TlHg$_{3}$TiTa$_{3}$O$_{14}$ in R$\bar{3}$m
functional: r2SCAN+rVV10
unit cell volume (hexagonal axes): 836.2 Å³
number of atoms in the cell: 66

CoPtZnGa in F$\bar{4}$3m
functional: r2SCAN meta-GGA
conventional cell volume (Z = 4): 213.4 Å³

La$_{3}$Pd$_{2}$Ag$_{9}$ in Immm
functional: r2SCAN meta-GGA
unit cell volume (28 atoms): 601.7 Å³
volume per atom: 21.49 Å³

BaY$_{2}$Si$_{3}$O$_{10}$ in P2$_{1}$/m
functional: PBE0
cell volume (32 atoms): 435.8 Å³
volume per atom: 13.62 Å³

LiSn2As2 in R-3m
functional: B3LYP
unit cell volume (hexagonal axes): 386.6 Å³
number of formula units Z: 3
volume per atom: 25.77 Å³

La$_{2}$PdSi$_{6}$ in Amm2
functional: DFT (PBEsol)
conventional cell volume (18 atoms): 357.3 Å³
volume per atom: 19.85 Å³

Hg4SSe2Te in I-42m
functional: Stillinger-Weber (force field)
unit cell volume (16 atoms): 457.9 Å³
volume per atom: 28.62 Å³

PbCd$_{5}$Te$_{6}$ in R3
functional: r2SCAN meta-GGA
unit-cell volume (hexagonal axes): 1335 Å³
number of formula units Z: 3
volume per atom: 37.09 Å³

CuTlO$_{2}$ in R$\bar{3}$m
functional: DFT (PBE)
unit cell volume (hexagonal axes): 193.2 Å³
number of formula units Z: 3

T′-praseodymium cuprate in I4/mmm
functional: r2SCAN+U
volume of the unit cell: 196.8 Å³
number of atoms in the cell: 14

TiNiSi$_{2}$ in Pmn2$_{1}$
functional: DFT (PBE)
volume of the conventional unit cell: 104.9 Å³
number of atoms in the cell: 8

Rh$_{2}$Zn$_{4}$GeSi in P$\bar{6}$m2
functional: DFT (PBEsol)
cell volume V: 116.9 Å³
number of atoms in the cell: 8
volume per atom: 14.61 Å³

Ba$_{2}$SnTiO$_{6}$ in Fm$\bar{3}$m
functional: rigid-ion Morse (force field)
cell volume V (Z = 4): 536.0 Å³

CdMg3Zn2O6 in P1
functional: DFT (PBEsol)
unit cell volume (Z = 1): 150.0 Å³

rock-salt VN in Fm-3m
functional: DFT (PBEsol)
volume of the conventional unit cell: 67.71 Å³
number of atoms in the cell: 8

Ca$_{2}$SnS$_{4}$ in Pbam
functional: r2SCAN meta-GGA
cell volume (Z = 2): 320.0 Å³
volume per atom: 22.86 Å³